First-principles data

| crystal | symmetry | case | theory | result |
|---|---|---|---|---|
| Ir3LaSi7 (11-23) | R-3c | top layer Si, then La, from the bulk band edges | DFT-HSE06 | surface ionization energy 3.35 eV |
| ordered Ga0.5Al0.5Sb (001) | P-4m2 | top layer half a layer of Ga, then Sb, from the bulk band edges | DFT-HSE06 | surface ionization energy 4.80 eV |
| I2S2Zr | - | Se_{I} center in a sheet, substituted fraction x = 1/12 | r2SCAN+D3(BJ) | ionization energy 6.31 eV |
| AlCoGeO5 (100) | P-1 | ISPIN = 1 | DFT-r2SCAN | surface ionization energy 6.03 eV |
| MgNi2O4 (101) | I41/a | top layer half a layer of Ni, then Mg, from the bulk band edges | DFT-r2SCAN | surface ionization energy 3.76 eV |
| La3SbSe6 (111) | Cmc21 | top layer La, then Se, from the bulk band edges | DFT-HSE06 | surface ionization energy 5.18 eV |